When amorphous 52HfO₂–48TiO₂ (mol%) is calculated with r2SCAN+rVV10 (remark: a learned potential made the glass; this method failed its lab check; its conductivities tend to be low), the κAF at 300 K is 0.925 W/m·K and the Dth at 300 K is 0.352 mm²/s.